DFT results

r²SCAN + spin-orbit coupling run on AuSrBaP (space group F-43m, #216), n-type conduction (remark: The undoped crystal's own electrons and holes change the coefficient by 10 μV/K or more up to 10¹⁹ per cm³ at 900 K, and the second set's often at heavier doping and lower temperature too. Those values hang on the gap, and on giving electrons and holes the same relaxation time. r2SCAN usually makes a gap too narrow. HSE06 gives these bands a gap of 0.91 eV) finished: maximum PF/τ at room temperature = 20 ×10¹⁰ W/(m K² s), maximum PF/τ at 600 K = 54 ×10¹⁰ W/(m K² s), maximum PF/τ at 900 K = 91 ×10¹⁰ W/(m K² s)
r²SCAN+rVV10 run on fcc Co(110)/MgO(100), fit 2 finished: d_min (film–substrate) = 2.11 angstrom, potential step due to the interface dipole = 2.00 eV
HSE run on PtFeBaO6 (space group P-31c, #163), magnetic ordering: ferromagnetic finished: largest single-site spin moment (m_max) = 2.790 μ_B
r²SCAN+rVV10 with HSE06 band edges run on NaInS2(10-11) on a MoSe2(0001) substrate finished: valence band offset Ev(film) − Ev(substrate) = -0.725 eV, conduction band offset Ec(film) − Ec(substrate) = 0.678 eV
HSE run on ZnCaSi (space group P6_3/mmc, #194), -2.25% (0001) biaxial strain finished: DOS within ~0.2 eV of EF = 0.150 states/eV per atom
r²SCAN run on InZn3Au4Sr2 (space group P-4m2, #115) finished: Vzz at the Sr nucleus = 1.47 ×10²¹ V/m², electric field gradient asymmetry η at the strontium nucleus = 0.12, absolute value of the nuclear quadrupole coupling constant of strontium = 10.8 MHz, position of the highest-frequency peak in the strontium NQR spectrum = 1.80 MHz, Vzz at the In nucleus = -3.67 ×10²¹ V/m², electric field gradient asymmetry η at the indium nucleus = 0.00
HSE run on TiTmO3Cl (space group C2/m, #12) (remark: 4f levels left out) finished: computed lowest direct bandgap = 4.89 eV
r²SCAN run on NbTlLi2S4 (space group I-42m, #121) finished: volume = 24 Å³ per atom